Computed values

Compound  Symmetry  Functional  Remark  Result
cubic YScO3 (yttrium scandate)  Pm-3m  CHGNet 0.3.0 (machine-learned potential)  -  volume of the conventional unit cell (Z = 1) 65.30 Å³; volume per atom 13.06 Å³
trigonal Ge2SbAsTe5  P3m1  rev-vdW-DF2  -  unit cell volume 259.6 Å³; number of formula units Z 1; volume per atom 28.84 Å³
monoclinic ZnMg4O5  C2/c  r2SCAN+rVV10  -  unit cell volume 372.4 Å³; number of formula units Z 4; volume per atom 9.310 Å³
HfTiSiGe  Pm  r²SCAN  -  unit cell volume 131.8 Å³; number of formula units Z 2
rhombohedral In5PSb4  R3m  MACE-MPA-0 (machine-learned potential)  -  unit cell volume (hexagonal axes, 30 atoms) 1021 Å³
rhombohedral W3Nb4  R-3m  PBEsol  -  volume of the unit cell (hexagonal axes) 347.5 Å³; number of atoms in the cell 21
monoclinic V2TaTiO8  P2/m  PBEsol  -  unit cell volume 125.9 Å³; number of formula units Z 1; volume per atom 10.49 Å³
hexagonal Pd6SiGe2  P-6  PBEsol  -  unit cell volume 130.4 Å³; number of atoms in the cell 9; volume per atom 14.49 Å³
orthorhombic YLaTe3  Pnma  HSE06  -  volume of the conventional unit cell 642.2 Å³; number of atoms in the cell 20
cubic Ni7Cr  Fm-3m  MACE-MPA-0 (machine-learned potential)  -  unit cell volume 356.5 Å³; number of atoms in the cell 32
tetragonal AgAlTi2  P4/mmm  SG4  -  cell volume 64.06 Å³; number of formula units Z 1
SiO2  P21/c  vdW-DF3-opt1  -  conventional cell volume (24 atoms) 321.2 Å³; volume per atom 13.39 Å³
CdSnPAs  R3m  PBEsol  -  conventional cell volume (hexagonal axes) 320.1 Å³; number of formula units Z 3
tetragonal AuCuPdTi  I-4m2  r²SCAN  -  unit cell volume (8 atoms) 118.5 Å³; volume per atom 14.81 Å³
trigonal Ti9Mg2N10  P-3m1  r²SCAN  -  cell volume V 211.3 Å³; number of formula units Z 1
triclinic AlInZnSeTe3  P1  r2SCAN+SOC  -  cell volume 216.4 Å³; number of atoms in the cell 7
trigonal MgO (magnesium oxide)  P3m1  r2SCAN+D3(BJ)-ATM  -  cell volume V (12 atoms) 141.0 Å³
rhombohedral Al3ZnC3  R3m  PBEsol  -  volume of the conventional unit cell (hexagonal axes, Z = 3) 244.8 Å³; volume per atom 11.66 Å³
hexagonal Mo3KTe3  P6_3/m  PBEsol  doubtful: two programs disagree under PBEsol  conventional cell volume 365.0 Å³; number of atoms in the cell 14; volume per atom 26.07 Å³
rhombohedral Cr3LiCs2F12  R-3m  r2SCAN+U  -  unit cell volume (hexagonal axes, 54 atoms) 808.4 Å³; volume per atom 14.97 Å³
tetragonal Hg2RbAsSe  I-4m2  BLYP  -  volume of the unit cell (10 atoms) 388.6 Å³
orthorhombic RbH (rubidium hydride)  Cmcm  r2SCAN+rVV10  -  unit cell volume (Z = 4) 191.4 Å³; volume per atom 23.92 Å³
tetragonal Zn2CdS3  I-4m2  PET-OMAD-S (machine-learned potential)  -  conventional cell volume 251.2 Å³; number of atoms in the cell 12
tetragonal ScMgKN2  P-4m2  PET-OMAD-S+D3(BJ) (machine-learned potential)  -  volume of the unit cell 90.41 Å³; number of formula units Z 1; volume per atom 18.08 Å³
orthorhombic MoTa2Ti  Immm  r²SCAN  -  volume of the conventional unit cell 137.3 Å³; number of atoms in the cell 8
tetragonal Mo5Ba2O6N3  P-4m2  r²SCAN  -  unit-cell volume (Z = 1) 201.6 Å³
monoclinic Nb4Se3S5  Cm  r2SCAN+rVV10  -  cell volume 493.5 Å³; number of atoms in the cell 24
hexagonal Zr5Sb4  P6_3/mcm  PBEsol  -  cell volume (18 atoms) 387.4 Å³; volume per atom 21.52 Å³
rock-salt InAs  Fm-3m  PBEsol  -  cell volume V (8 atoms) 180.1 Å³
Ta2Mo3  R-3m  r²SCAN  -  conventional cell volume (hexagonal axes) 247.0 Å³; number of atoms in the cell 15
L21 TiMnCo2  -  PBE  -  volume of the unit cell 199.0 Å³; number of formula units Z 4
In4SiCS2  I-42m  PBE0+SOC  -  unit cell volume 378.2 Å³; number of formula units Z 2